DFT results

LiSr₄Mo₃O₁₂ (#229)
functional: r2SCAN+U
spin splitting between the valence band edges: 1.46 eV
energy of the other spin channel's band edge above the conduction band minimum: 0.22 eV

RaVF₆ (#12)
functional: r2SCAN+U
spin splitting between the valence band edges: 2.46 eV
energy of the other spin channel's band edge above the conduction band minimum: 0.72 eV

C2H18MnN2O12S2 (P-1)
functional: r2SCAN+U+rVV10
spin splitting between the valence band edges: 1.27 eV
energy of the other spin channel's band edge above the conduction band minimum: 0.14 eV

CsIn2PuI6 (P1)
functional: r2SCAN+U
spin splitting between the valence band edges: 0.04 eV
energy of the other spin channel's band edge above the conduction band minimum: 1.74 eV

Sr6Sn2N (P-3m1)
functional: r2SCAN
spin splitting between the valence band edges: 0.27 eV
energy of the other spin channel's band edge above the conduction band minimum: 0.07 eV

KAm(NH₂)₄ (#15)
functional: r2SCAN
spin splitting between the valence band edges: 1.75 eV
energy of the other spin channel's band edge above the conduction band minimum: 0.99 eV

Mn5SnO12 (C2/m)
functional: r2SCAN+U+rVV10
spin splitting between the valence band edges: 0.19 eV
energy of the other spin channel's band edge above the conduction band minimum: 0.88 eV

Cd2Mn3O8 (C2/m)
functional: r2SCAN+U
spin splitting between the valence band edges: 0.34 eV
energy of the other spin channel's band edge above the conduction band minimum: 0.59 eV

Tl₂NiMn₂O₆ (#148)
functional: r2SCAN+U+rVV10
spin splitting between the valence band edges: 0.08 eV
energy of the other spin channel's band edge above the conduction band minimum: 0.36 eV

Na₂U₂PuSe₆ (#12)
functional: r2SCAN+rVV10
spin splitting between the valence band edges: 1.83 eV
energy of the other spin channel's band edge above the conduction band minimum: 1.16 eV

SnMoF₆ (#12)
functional: r2SCAN+U
spin splitting between the valence band edges: 0.62 eV
energy of the other spin channel's band edge above the conduction band minimum: 1.05 eV

Ca₂LaUO₆ (#7)
functional: r2SCAN+U
spin splitting between the valence band edges: 1.38 eV
energy of the other spin channel's band edge above the conduction band minimum: 0.16 eV